Calculated properties

| compound | space group | method | result |
|---|---|---|---|
| monoclinic Bi1 P2 Sn4 | C2/m, no. 12 | DFT-r2SCAN | unit-cell volume (14 atoms) 361.7 Å³; volume per atom 25.84 Å³ |
| orthorhombic Ba1 Ca2 S4 Sr1 | Cmmm, no. 65 | DFT-PBEsol | unit-cell volume (16 atoms) 416.7 Å³ |
| orthorhombic Br2 F2 Ti1 | Cmmm, no. 65 | PBE+D3(BJ) | unit-cell volume 246.2 Å³; number of atoms in the cell 10 |
| orthorhombic Ca1 Cu10 In1 | Pmmm, no. 47 | DFT-r2SCAN | unit-cell volume 171.2 Å³; number of atoms in the cell 12 |